Simulation summary

compound	space group	method	remark	result
InNaSe2	R-3m	PBE	-	magnetic moment 0.00 μB per formula unit
Ga4ZnTi5	P4/mmm	r2SCAN	-	net magnetic moment 0.00 μB per formula unit
AgV2Ba2O6	I4/mmm	r2SCAN	-	total spin moment 0.00 μB per formula unit
W4GeSi5	Pmma	r2SCAN	-	magnetic moment 0.00 μB/formula unit
InCo4Lu	F-43m	r2SCAN	-	total spin moment 6.43 μB per formula unit
EuPd2Pt2Ag	Imm2	HSE06	another spin order may be lower	total spin moment 6.80 μB per formula unit
Ta2CoF12	P-1	r2SCAN+U+rVV10	-	magnetic moment 3.0 μB per formula unit
Li2O	Fm-3m	r2SCAN	-	net moment 0.00 μB/formula unit
tellurium dioxide	Fdd2	r2SCAN	-	magnetic moment 0.00 μB/formula unit
Bi2Na4O	P2/m	optB88-vdW	-	magnetic moment 0.00 μB/formula unit
Ni8N	Fm-3m	LDA	-	net magnetic moment 2.71 μB/formula unit
dizirconium silicide	I4/mcm	PBEsol	-	total magnetic moment per formula unit 0.00 μB